First-principles data

When tetragonal Hf-Zn-Al compound Hf₅Zn₄Al (P4/mmm) is calculated with DFT (r2SCAN), the energy above hull is 55 meV/atom, the cohesive energy is 4.37 eV/atom, the states at Fermi level is 0.36 per eV per atom, the unenhanced Sommerfeld coefficient is 8.5 mJ/(mol K²), the density is 11 g/cm³ and the formation energy with spin-orbit coupling is -0.244 eV/atom.

When tetragonal niobium germanide Nb₅Ge₃ (I4/mcm) is calculated with DFT (r2SCAN), the vibrational entropy (50 K) is 14.4 J/(mol K), the vibrational entropy (100 K) is 68.0 J/(mol K), the vibrational entropy (200 K) is 169.6 J/(mol K), the vibrational entropy (298 K) is 240.8 J/(mol K), the vibrational entropy (600 K) is 375.2 J/(mol K) and the vibrational entropy (1000 K) is 476.0 J/(mol K).

We ran DFT (r2SCAN) on monoclinic Pd-Ag-Ga compound PdAg₂Ga₈ (C2/m) and found that its energy above hull is 74 meV/atom, its cohesive energy is 3.02 eV/atom, its states at Fermi level is 0.33 per eV per atom, its unenhanced Sommerfeld coefficient is 8.5 mJ/(mol K²) and its density is 7.46 g/cm³.

We ran DFT (r2SCAN) on triclinic K₄GeO₄ (P1̄) and found that its isochoric heat capacity (50 K) is 54.9 J/(mol K), its isochoric heat capacity (100 K) is 114.3 J/(mol K), its isochoric heat capacity (200 K) is 167.4 J/(mol K), its isochoric heat capacity (298 K) is 190.8 J/(mol K), its isochoric heat capacity (600 K) is 214.2 J/(mol K) and its isochoric heat capacity (1000 K) is 220.5 J/(mol K).

We ran DFT (r2SCAN) on monoclinic Fe-Ni-Pd compound FeNi₆Pd₂ (C2/m) and found that its energy above hull is 50 meV/atom, its cohesive energy is 4.56 eV/atom, its states at Fermi level is 0.77 per eV per atom, its unenhanced Sommerfeld coefficient is 16.29 mJ/(mol K²) and its density is 9.74 g/cm³.

When RuCo5 (P-62m) is calculated with PBEsol+DMFT, the electronic heat capacity coefficient γ is 36.198 mJ/(mol K²).

We ran PBEsol+DMFT on rhombohedral Zr-Ir-Co compound Zr₄Ir₂Co (R3̄m) (under 8 GPa) and found that its electronic heat capacity coefficient γ is 22.827 mJ/(mol K²).

We ran DFT (r2SCAN) on monoclinic barium strontium palladium oxide BaSrPdO₃ (C2/m) and found that its vibrational entropy (50 K) is 15.6 J/(mol K), its vibrational entropy (100 K) is 52.8 J/(mol K), its vibrational entropy (200 K) is 119.4 J/(mol K), its vibrational entropy (298 K) is 168.6 J/(mol K), its vibrational entropy (600 K) is 265.8 J/(mol K) and its vibrational entropy (1000 K) is 340.2 J/(mol K).